DFT results

We ran DFT-LDA on AlN [F-43m] (at 9 GPa) and found that its conduction-band effective mass is 0.36 m₀.
We ran r2SCAN meta-GGA on La8AuAl2 [C2/m] and found that its bare intraband plasma frequency ħω_p is 2.19 eV, its lowest bare plasma energy over all polarisations is 1.95 eV, its energy of the lowest-lying plasmon is 11.47 eV, its plasmonic FOM (−Re ε/Im ε) at 633 nm is 0.40, its solar absorptance of an opaque sample is 34 % and its luminous transmittance of a 10 nm thick film is 20 %.
We ran PET-OMat-S (machine-learned potential) on ordered Ba2Zn0.5Cd0.5 [Cmmm, no. 65] (under biaxial strain of -4.5% in the (001) plane, other dimensions fixed) and found that its E_strained − E_unstrained is 20.70 meV/atom and its average in-plane stress (tensile positive) is -1.778 GPa.
When Cs2RbGe2Cl7 [C2/m, no. 12] is calculated with r2SCAN+rVV10 shifted to the HSE06 gap, the calculated absorption threshold measured from the band-gap energy is 0.02 eV, the photon energy hν at the 10 per micron onset of direct absorption is 3.35 eV, the coefficient of direct absorption for 589 nm light is 0.00 per μm and the ideal PCE at 0.5 μm absorber thickness (direct transitions only) is 10.6 %.
We ran r2SCAN meta-GGA on NbPt2Cu [Pmmn, no. 59] and found that its bare intraband plasma frequency ħω_p is 4.06 eV, its lowest bare plasma energy over all polarisations is 3.78 eV, its energy of the lowest-lying plasmon is 13.44 eV, its solar absorptance of an opaque sample is 44 %, its luminous transmittance of a 10 nm thick film is 15 % and its hyperbolic bandwidth is 0.00 eV.
We ran r2SCAN meta-GGA on CaAl2As2O7 [R32, no. 155] (evaluated at temperature T = 600 K) and found that its lattice contribution to the thermal conductivity is 2.9 W/m·K, its κL (isotopically pure) is 2.9 W/m·K, its lattice thermal conductivity at a crystallite size of 100 nm is 2.5 W/m·K, its lattice thermal diffusivity is 1.1 mm²/s, its constant-volume heat capacity is 2.59 MJ/(m³ K) and its anharmonic phonon linewidth as a percentage of phonon frequency (weighted by heat capacity) is 3.6.
When LiPt4Ni2Pd2 [Imm2, no. 44] is calculated with DFT (PBEsol), the E_form is -0.10 eV per atom.
When BaCoIn4 [Pmma, no. 51] is calculated with r2SCAN meta-GGA, the Co quadrupolar coupling constant CQ (absolute value) is 16.3 MHz and the maximum cobalt nuclear quadrupole resonance (NQR) frequency is 3.29 MHz.
We ran HSE06 with spin–orbit coupling on conduction electrons in silicon and found that its absolute Seebeck coefficient S(T = 300 K) at doping level N = 1e+18 cm⁻³ is -500 μV/K, its absolute Seebeck coefficient S(T = 300 K) at doping level N = 1e+19 cm⁻³ is -305 μV/K, its absolute Seebeck coefficient S(T = 300 K) at doping level N = 1e+20 cm⁻³ is -129 μV/K and its absolute Seebeck coefficient S(T = 300 K) at doping level N = 1e+21 cm⁻³ is -45 μV/K.
We ran r2SCAN+U on Ba2FeO4 [P21/c, no. 14] and found that its Ba a-axis RMS displacement at 298 K is 0.107 Å, its RMS atomic displacement (Ba, b axis, 298 K) is 0.090 Å, its r.m.s. amplitude of thermal vibration of Ba along the c-axis at T = 298 K is 0.096 Å, its Fe a-axis RMS displacement at 298 K is 0.082 Å, its RMS atomic displacement (Fe, b axis, 298 K) is 0.078 Å and its r.m.s. amplitude of thermal vibration of Fe along the c-axis at T = 298 K is 0.083 Å.
When Sc4InC2Sb [P-6m2, no. 187] is calculated with r2SCAN meta-GGA, the DOS at EF with SOC is 0.30 per eV per atom.
We ran r2SCAN meta-GGA on TiSbS2 [R-3m] and found that its density of states at the Fermi energy is 0.49 per eV per atom.
We ran HSE06 hybrid DFT on CdGa4P4S [R3m, no. 160] and found that its magnetic moment is 0.00 Bohr magnetons per atom.
When Cs6InAs3 [P21/m] (at 300 K) is calculated with r2SCAN+rVV10, the 50% thermal conductivity accumulation frequency at 100 nm grain size is 21 cm-1 and the 90% thermal conductivity accumulation frequency at 100 nm grain size is 86 cm-1.
We ran r2SCAN+U on Mg3MnO2(BO3)2 [C2/m] and found that its B–O nearest-neighbor distance is 1.34 Å, its Mn–O nearest-neighbor distance is 1.93 Å and its Mg–O nearest-neighbor distance is 2.00 Å.
We ran r2SCAN meta-GGA on Ba2CuZrN3 [Pmma, no. 51] and found that its calculated energy gap is 0.81 eV.